* Ag₆F₅ (C2/m): DFT-r2SCAN volume-normalized absorption cross section of a small nanosphere in water (400–700 nm) 16 μm²/μm³, volume-normalized absorption cross section of a small nanosphere in water (700–1350 nm) 7.2 μm²/μm³
* Bi₂CmO₄Br (P4/mmm): DFT-r2SCAN energy above the hull (EAH) 0.0 meV/atom, cohesive energy 4.69 eV per atom, calculated density 9.30 g/cm^3, total magnetic moment 0.00 μB per formula unit, formation energy E_f calculated with spin–orbit coupling (SOC) -1.940 eV per atom
* amorphous Al67Ta26Si7 oxide: a learned potential mass density (ρ) 4.442 g/cm^3, number density 78.050 atoms/nm³, mean cation coordination number 4.704
* TiMoS₂Te₂ (P3m1), with the lattice vectors of ZrMoS₂Te₂: HSE06+D3(BJ) (remark: doubtful) calculated minimum direct energy gap 1.358 eV
* YRh2CuB (P4/mmm): DFT-r2SCAN elastic constant C11 324 GPa, elastic constant C12 132 GPa, elastic constant C13 88.1 GPa, elastic constant C33 295 GPa, elastic constant C44 8.8 GPa, elastic constant C66 87.9 GPa
* ordered CuIn₀.₅Ga₀.₅S₂ (I4̄2m), holes in the valence band: HSE06 + spin-orbit coupling thermoelectric power (TEP) at 300 K with doping of 1e+18 per cubic centimetre 566 μV K⁻¹, thermoelectric power (TEP) at 300 K with doping of 1e+19 per cubic centimetre 370 μV K⁻¹, thermoelectric power (TEP) at 300 K with doping of 1e+20 per cubic centimetre 193 μV K⁻¹, thermoelectric power (TEP) at 300 K with doping of 1e+21 per cubic centimetre 67 μV K⁻¹
* K₂BiF₅ (Pnma): DFT-r2SCAN vibrational free energy at 50 K 34 meV/atom, vibrational free energy at 100 K 30 meV/atom, vibrational free energy at 200 K 11 meV/atom, vibrational free energy at 298 K -18 meV/atom, vibrational free energy at 600 K -150 meV/atom, vibrational free energy at 1000 K -384 meV/atom
* LiSr₄Si₄N₈F (P4nc): DFT-r2SCAN (remark: signs depend on the cell's orientation) SHG coefficient d31 0.30 pm/V, SHG coefficient d33 -0.26 pm/V